Within r²SCAN, monoclinic Ir3In2Sn2 in No. 12 is found to have an absorption of a small sphere in water (400 to 700 nm) of 19 μm²/μm³ and an absorption of a small sphere in water (700 to 1350 nm) of 5.7 μm²/μm³.

melt-quenched amorphous Hf0.74La0.26O0.916N0.636 was studied in r2SCAN+rVV10 (remark: a learned potential made the glass), where its density equals 8.770 g/cm³, its Young's modulus equals 130.492 GPa, its mean coordination of the cations equals 5.900, its mean bond length equals 2.239 Å and its formation energy equals -2.878 eV/atom.

Within r²SCAN, tetragonal SnSi2As4 in No. 111 (at T = 300 K) is found to have a frequency below which heat is carried in 100 nm grains (50%) of 64 cm-1 and a frequency below which heat is carried in 100 nm grains (90%) of 157 cm-1.

A cadmium atom occupying a nickel lattice site in hexagonal perovskite BaNiO3 (1 out of 6) was studied in SOGGA, where its substitution energy equals 3.1 eV.

Zr10Ga6C in P-31m was studied in r²SCAN, where its shear modulus equals 68.1 GPa, its Young's modulus equals 171 GPa, its Poisson ratio equals 0.26, its density equals 6.82 g/cm³, its hydrostatic bulk modulus equals 115 GPa and its universal anisotropy index equals 0.28.

Within r2SCAN+rVV10, C13H9CoN5O5 in C2/c is found to have a nearest neighbours (C–H) of 1.07 Å, a nearest neighbours (O–N) of 1.23 Å, a nearest neighbours (C–O) of 1.26 Å, a nearest neighbours (C–N) of 1.32 Å, a nearest neighbours (C–C) of 1.36 Å and a nearest neighbours (Co–O) of 2.05 Å.

Within r²SCAN, a tin atom occupying an aluminum lattice site in tetragonal LaAg6Al2 in No. 123 (1 out of 8) is found to have a substitution energy of -0.2 eV.

Sc3MgO in Cm was studied in r²SCAN, where its volume equals 20 Å³ per atom.

Ti3Zn4 in P63/m was studied in r²SCAN, where its mean Bader charge (Ti) equals 0.90 e and its mean Bader charge (Zn) equals -0.67 e.

Within r²SCAN, cubic NaScRuH6 in No. 216 is found to have a density of 3.812 g/cm³, a mean distance to the nearest neighbour of 1.841 Å, a lattice constant a of 6.731 Å and a mean distance from the Sc site to its 12 nearest neighbours of 2.380 Å.

Within r²SCAN, tetragonal BaGa2Al2 in No. 139 is found to have a mean Bader basin volume (Ba) of 26.0 Å³, a mean Bader basin volume (Ga) of 27.4 Å³ and a mean Bader basin volume (Al) of 15.7 Å³.

C24H40CoN2Si2 in P-1 was studied in r2SCAN+rVV10, where its energy above hull equals 182 meV/atom, its cohesive energy equals 4.47 eV/atom and its density equals 1.28 g/cm³.

VCoB3 in Cmcm was studied in r²SCAN, where its bulk modulus equals 307 GPa.

orthorhombic HfNiIrPt in No. 47 was studied in r²SCAN, where its formation energy equals -0.8 eV per atom.

monoclinic K2Sb(CO3)(PO4) in No. 11 was studied in r²SCAN, where its highest phonon frequency equals 1735 cm-1, its highest longitudinal phonon frequency at gamma equals 1735 cm-1, its mean phonon frequency equals 451 cm-1, its Debye temperature of the mean phonon frequency equals 865 K, its widest phonon gap equals 334 cm-1 and its zero point energy equals 83.8 meV/atom.

tetragonal Zn2SiO4 in No. 121 was studied in r2SCAN0, where its calculated band gap equals 5.7 eV. In the lab, Zn2SiO4 (willemite, R-3) shows a band gap of 5.4 eV.